DFT results

| Compound | Symmetry | Method | Result |
|---|---|---|---|
| Rb5UO5 | C2/m | r2SCAN+U | interband ε2 (3 eV) 0.25; interband ε2 (5 eV) 1.6 |
| Mg5Sn4Bi | P4/mmm | r²SCAN | interband ε2 (0.5 eV) 69; interband ε2 (0.75 eV) 21; interband ε2 (1 eV) 9.5; interband ε2 (1.25 eV) 5.4; interband ε2 (1.5 eV) 3.9; interband ε2 (2 eV) 13 |
| SrCoAl6 | P4/mmm | r²SCAN | interband ε2 (3 eV) 17; interband ε2 (5 eV) 6.0 |
| PdPtCu2 | R3m | r²SCAN | interband ε2 (3 eV) 11; interband ε2 (5 eV) 5.2 |
| Sr2MgAg3Bi4 | P-4m2 | r2SCAN+rVV10 | interband ε2 (0.5 eV) 6.3; interband ε2 (0.75 eV) 15; interband ε2 (1 eV) 7.7; interband ε2 (1.25 eV) 7.7; interband ε2 (1.5 eV) 7.8; interband ε2 (2 eV) 16 |
| Mg2Ag2Al | Immm | r²SCAN | interband ε2 (0.5 eV) 60; interband ε2 (0.75 eV) 53; interband ε2 (1 eV) 30; interband ε2 (1.25 eV) 21; interband ε2 (1.5 eV) 15; interband ε2 (2 eV) 16 |
| MgZr2Sn | P4/mmm | r²SCAN | interband ε2 (0.5 eV) 55; interband ε2 (0.75 eV) 29; interband ε2 (1 eV) 15; interband ε2 (1.25 eV) 14; interband ε2 (1.5 eV) 16; interband ε2 (2 eV) 14 |
| Y2Ir4GaGe3 | P-4m2 | r²SCAN | interband ε2 (0.5 eV) 45; interband ε2 (0.75 eV) 33; interband ε2 (1 eV) 37; interband ε2 (1.25 eV) 20; interband ε2 (1.5 eV) 22; interband ε2 (2 eV) 15 |
| antiperovskite La3InO | Pm-3m | r2SCAN+rVV10 | interband ε2 (0.5 eV) 31; interband ε2 (0.75 eV) 27; interband ε2 (1 eV) 27; interband ε2 (1.25 eV) 24; interband ε2 (1.5 eV) 29; interband ε2 (2 eV) 18 |
| TiTaW3 | Cm | r²SCAN | interband ε2 (0.5 eV) 140; interband ε2 (0.75 eV) 71; interband ε2 (1 eV) 40; interband ε2 (1.25 eV) 26; interband ε2 (1.5 eV) 24; interband ε2 (2 eV) 23 |
| Nb14MoPt | P4/mmm | r²SCAN | interband ε2 (0.5 eV) 79; interband ε2 (0.75 eV) 54; interband ε2 (1 eV) 41; interband ε2 (1.25 eV) 40; interband ε2 (1.5 eV) 34; interband ε2 (2 eV) 27 |
| Sc4RuPd2Sn | R-3m | r²SCAN | interband ε2 (0.5 eV) 112; interband ε2 (0.75 eV) 61; interband ε2 (1 eV) 27; interband ε2 (1.25 eV) 16; interband ε2 (1.5 eV) 11; interband ε2 (2 eV) 10 |